Computed values

[vdW-DF-cx] CsCl-type NH4Cl (P-43m, #215): conventional cell volume (6 atoms) = 55.26 Å³
[GGA-PBEsol] chromium titanium ruthenium oxide CrTiRu2O8 (P2/m, #10) (remark: doubtful): conventional cell volume (Z = 1) = 120.1 Å³, volume per atom = 10.01 Å³
[GGA-PBEsol] Mg3Sc4Ti intermetallic (P4/mmm, #123): conventional cell volume = 176.2 Å³, number of atoms in the cell = 8
[HSE] ordered Cd0.8Zn0.2Se (I-4m2, #119): conventional cell volume = 554.9 Å³, number of atoms in the cell = 20
[HSE] PbSi7C2Ge6 (Imm2): conventional cell volume (Z = 2) = 601.4 Å³
[r2SCAN+rVV10] Se2O5 (P2_1/c, #14): conventional cell volume = 424.5 Å³, number of atoms in the cell = 28
[r²SCAN] Sc2O2Te (P-3m1, #164): conventional cell volume = 79.40 Å³, number of atoms in the cell = 5
[HSE] ordered In0.5Ga0.25Al0.25As0.75P0.25 (Cm, #8): conventional cell volume (16 atoms) = 398.0 Å³